DFT results

| compound | space group | case | method | remark | result |
|---|---|---|---|---|---|
| SrYCuSe3 | Cmcm | holes | HSE06 + SOC | - | max. power factor/τ (Seebeck magnitude ≥ 100 μV/K, T = 300 K) 5.6 ×10¹⁰ W/(m K² s) |
| K2TlRuCl6 | P-1 | - | r2SCAN+rVV10 | - | effective mass of electrons 2.20 m₀ |
| orthorhombic LaNiSnGe | Cmcm | - | GGA-PBEsol | - | density of electronic states g(E) within roughly 0.4 eV on either side of the Fermi level 0.430 states/eV per atom |
| tetragonal K4Ni3F10 | I4/mmm | - | r2SCAN+U | - | magnetic moment 0.00 Bohr magnetons per atom |
| Ca4Pt2Zn3 | C2/m | - | r²SCAN | - | energy width ΔE of the hyperbolic window 0.00 eV; mean imaginary dielectric constant ε₂ due to interband transitions at wavelengths of 800 to 2500 nm 35 |
| triclinic ordered NiGe0.125Si0.875 | P-1 | point defect V(Si)[0], Wyckoff 2i, x = 0.45, y = 0.86, z = 0.63, silicon-rich growth | r²SCAN | - | formation energy without structural relaxation 1.99 eV; ΔM_tot 0.0 μ_B |
| (10-10) trigonal Ca9Bi3N2 surface | P-3m1 | a half layer of CaBi termination above 2 Ca | r2SCAN+rVV10 | - | outward relaxation of surface Ca atoms relative to the slab center -0.27 Å; outward relaxation of surface Bi atoms relative to the slab center -0.20 Å |
| stibioclaudetite (SbAsO3) | - | Sb 3d5/2 core level | HSE06 | - | binding energy with respect to the top of the valence band 525.50 eV |
| cubic LiZrRhGe | F-43m | - | r²SCAN | - | cell volume per atom 15.1 Å3/atom |
| monoclinic ordered Ba0.5Sr0.5BiBS4 | Cm | - | r²SCAN | - | mean electronic dielectric constant ε∞ 5.968; isotropically averaged refractive index n(λ → ∞) 2.443 |
| hexagonal SrNiH3 | P6_3/mmc | - | r²SCAN | - | cell volume per atom 10.2 Å3/atom |
| Rb4HI3 | Pm-3m | - | r²SCAN | doubtful: the cell and its end members may not have kept one structure | RbI–RbH mixing energy (Fm-3m endmembers as reference) 65.44 meV per atom |
| interface of InAs with In0.125Ga0.875As0.125Sb0.875 (substrate: GaSb(001)) | - | - | HSE06 + SOC | - | band offset CBM(In0.125Ga0.875As0.125Sb0.875) − CBM(InAs) 0.684 eV; band offset VBM(InAs) − VBM(In0.125Ga0.875As0.125Sb0.875) -0.543 eV; calculated band gap Eg of InAs 0.263 eV; calculated band gap Eg of In0.125Ga0.875As0.125Sb0.875 0.404 eV |
| monoclinic C14H20O3S | C2 | - | r2SCAN+rVV10 | - | cell volume per atom 9.0 Å3/atom |
| tetragonal NbMoGa6 | P4/mmm | cell parameters taken from NbMoAl6 | GGA-PBEsol | - | elastic tensor component C13 75.71 GPa; elastic tensor component C33 264.9 GPa; elastic tensor component C44 79.45 GPa; maximum local spin moment 0.480 μ_B; ν_VRH 0.278; longitudinal wave speed cL in a polycrystal 5.276 km s⁻¹ |
| tetragonal ScCo2Ni4 | I4/mmm | - | r²SCAN | metallic, and in good metals electrons carry most of the heat | Pugh ratio (K/G) 2.54; speed of sound (longitudinal) 5.86 km s⁻¹; transverse acoustic velocity 2.98 km s⁻¹; Debye velocity 3.33 km s⁻¹; θD 433 K; minimum lattice contribution to the thermal conductivity 1.2 W/m·K |